Calculated properties

Crystal, Symmetry, Theory, Remark, "Energy of mixing ΔE_mix (reference states: Be2Zn4S2TeSe3 and Cd2Zn4S2TeSe3, both in space group C2) [meV atom⁻¹]"
BeCdZn4S2TeSe3, "P1, No. 1", DFT-HSE06, doubtful: it includes the strain energy of another functional's geometry, -8.542